{"formula": "Lu5Pd2In4", "sg": "Pbam", "xc": "r2SCAN", "resistivity times mean free path along worst axis [×10⁻¹⁶ Ω m²]": 44.9}
{"formula": "SrAg₂P₂", "sg": "I4/mmm, #139", "xc": "r2SCAN", "resistivity times mean free path along worst axis [×10⁻¹⁶ Ω m²]": 54.8}
{"formula": "MgIn₂Sn₃", "sg": "Cmmm, #65", "xc": "r2SCAN", "resistivity times mean free path along worst axis [×10⁻¹⁶ Ω m²]": 15.0}
{"formula": "HfNbMoZn", "sg": "P4mm, #99", "xc": "r2SCAN", "resistivity times mean free path along worst axis [×10⁻¹⁶ Ω m²]": 14.5}
{"formula": "FeNiSi", "sg": "Pnma, #62", "xc": "r2SCAN", "resistivity times mean free path along worst axis [×10⁻¹⁶ Ω m²]": 43.3}
{"formula": "Sr₃Rh₂Bi₄", "sg": "C2/m, #12", "xc": "r²SCAN+rVV10", "resistivity times mean free path along worst axis [×10⁻¹⁶ Ω m²]": 109}
{"formula": "BaCu₂Al₃", "sg": "P6/mmm, #191", "xc": "r2SCAN", "resistivity times mean free path along worst axis [×10⁻¹⁶ Ω m²]": 16.8}
{"formula": "BaIr₄Ge₆", "sg": "I-42m, #121", "xc": "r2SCAN", "resistivity times mean free path along worst axis [×10⁻¹⁶ Ω m²]": 224}
{"formula": "ZrIr₄Ga₃", "sg": "P4/mmm, #123", "xc": "r2SCAN", "resistivity times mean free path along worst axis [×10⁻¹⁶ Ω m²]": 21.3}
{"formula": "Fe₆ZnInN₂", "sg": "R-3m, #166", "xc": "r2SCAN", "resistivity times mean free path along worst axis [×10⁻¹⁶ Ω m²]": 23.5, "spin polarisation of current [%]": -2}
{"formula": "Ca₂Au₇Ga", "sg": "P-4m2, #115", "xc": "r2SCAN", "resistivity times mean free path along worst axis [×10⁻¹⁶ Ω m²]": 20.4}
{"formula": "Sc₂AlB₆", "sg": "P6/mmm, #191", "xc": "r2SCAN", "resistivity times mean free path along worst axis [×10⁻¹⁶ Ω m²]": 21.4}
{"formula": "Ba122", "sg": "I4/mmm, #139", "xc": "r2SCAN", "resistivity times mean free path along worst axis [×10⁻¹⁶ Ω m²]": 260}
{"formula": "Y₂RhGa₃", "sg": "P6₃/mmc, #194", "xc": "r2SCAN", "resistivity times mean free path along worst axis [×10⁻¹⁶ Ω m²]": 38.1, "spin polarisation of current [%]": -16}
{"formula": "Li₂CePaSe₄", "sg": "P2/m, #10", "xc": "r2SCAN", "resistivity times mean free path along worst axis [×10⁻¹⁶ Ω m²]": 185, "spin polarisation of current [%]": 91}
{"formula": "Y₃Rh₂PtZn₃", "sg": "P-62m, #189", "xc": "r2SCAN", "resistivity times mean free path along worst axis [×10⁻¹⁶ Ω m²]": 18.7}
{"formula": "BaZnGa₂Ge", "sg": "Imm2, #44", "xc": "r2SCAN", "resistivity times mean free path along worst axis [×10⁻¹⁶ Ω m²]": 45.0}
{"formula": "La₃CoTe", "sg": "Pnma, #62", "xc": "r²SCAN+rVV10", "resistivity times mean free path along worst axis [×10⁻¹⁶ Ω m²]": 154}
{"formula": "MgPd₄In₃", "sg": "I4/mmm, #139", "xc": "r2SCAN", "resistivity times mean free path along worst axis [×10⁻¹⁶ Ω m²]": 10.1}
{"formula": "Ba₂Sr₂Sn₁₅", "sg": "R-3m, #166", "xc": "r2SCAN", "resistivity times mean free path along worst axis [×10⁻¹⁶ Ω m²]": 27.2}
{"formula": "Mg₈NiAg₂", "sg": "C2/m, #12", "xc": "r2SCAN", "resistivity times mean free path along worst axis [×10⁻¹⁶ Ω m²]": 16.0}
{"formula": "YAg₃", "sg": "I4/mmm, #139", "xc": "r2SCAN", "resistivity times mean free path along worst axis [×10⁻¹⁶ Ω m²]": 17.8}
{"formula": "Fe₅ZnAl₆", "sg": "Cmmm, #65", "xc": "r2SCAN", "resistivity times mean free path along worst axis [×10⁻¹⁶ Ω m²]": 28.8, "spin polarisation of current [%]": -45}
{"formula": "Ba₂Sr₅Sb₃O₂", "sg": "I4/mmm, #139", "xc": "r²SCAN+rVV10", "resistivity times mean free path along worst axis [×10⁻¹⁶ Ω m²]": 260, "spin polarisation of current [%]": 27}